{"formula": "Ta₂VO₆", "sg": "P4₂/mnm, no. 136", "xc": "sX-LDA", "remark": "not the ground state", "net moment [μB per formula unit]": 3.00}
{"formula": "LiFe(SO₄)₂", "sg": "P2₁, no. 4", "xc": "r2SCAN+U", "net moment [μB per formula unit]": 0.00}
{"formula": "WAsO4", "sg": "P1", "xc": "r2SCAN+rVV10", "net moment [μB per formula unit]": 0.00}
{"formula": "V12Fe3Co", "sg": "Pmmm", "xc": "DFT (r2SCAN)", "net moment [μB per formula unit]": 0.00}
{"formula": "Ba₂SrGe₂", "sg": "P2₁/c, no. 14", "xc": "DFT (r2SCAN)", "remark": "the magnetic order is undecided", "net moment [μB per formula unit]": 0.09}
{"formula": "Ti₄SiC₂", "sg": "Cmcm, no. 63", "xc": "DFT (r2SCAN)", "net moment [μB per formula unit]": 0.00}
{"formula": "InBF₄", "sg": "I4₁/amd, no. 141", "xc": "r2SCAN+rVV10", "net moment [μB per formula unit]": 0.00}
{"formula": "CoPd2Pt4", "sg": "R3m", "xc": "SOGGA", "remark": "another spin order may be lower", "net moment [μB per formula unit]": 2.86}
{"formula": "TlBiOF₂", "sg": "Pm, no. 6", "xc": "DFT (r2SCAN)", "net moment [μB per formula unit]": 0.00}
{"formula": "Be5Al3B4", "sg": "P-43m", "xc": "DFT (r2SCAN)", "net moment [μB per formula unit]": 0.00}
{"formula": "LaLuRu₂O₆", "sg": "R3, no. 146", "xc": "DFT-PBEsol", "remark": "another spin order may be lower", "net moment [μB per formula unit]": 1.97}
{"formula": "Na₃Ga₃Te₂O₁₂", "sg": "P2, no. 3", "xc": "DFT (r2SCAN)", "net moment [μB per formula unit]": 0.00}
{"formula": "InSe₃", "sg": "P1, no. 1", "xc": "DFT (r2SCAN)", "net moment [μB per formula unit]": 0.00}
{"formula": "Sc₃Fe₃GaGe₂", "sg": "P6̄2m, no. 189", "xc": "DFT (r2SCAN)", "remark": "the magnetic order is undecided", "net moment [μB per formula unit]": 0.00}
{"formula": "TlAu₃S₂", "sg": "P3̄m1, no. 164", "xc": "hybrid DFT (HSE06)", "net moment [μB per formula unit]": 0.00}
{"formula": "Ni₇Te", "sg": "I4/m, no. 87", "xc": "DFT (r2SCAN)", "net moment [μB per formula unit]": 4.21}